crystal	space group	method	result
Ta2Si2CN4	P-3m1	r2SCAN+rVV10	lowest of the three principal plasma energies 0.27 eV; integrated solar absorptance A_sol of an optically flat surface 52 %; −Re(ε)/Im(ε) at a wavelength of 633 nm 0.00; reflectance at 633 nm 24 %
Sc2Rh5BeB2	P4/mbm	DFT (r2SCAN)	density ρ 8.44 g/cm³; E_hull (compound itself excluded from the hull) -58 meV atom⁻¹; E_coh 6.03 eV per atom; density of states at the Fermi level 0.40 per eV per atom